rhombohedral Br$_2$CSc$_2$ (space group R$\bar{3}$m) by DEVSIM, from AMSET on HSE06's bands → on-state drain current per unit width of the n-channel device 487 μA/μm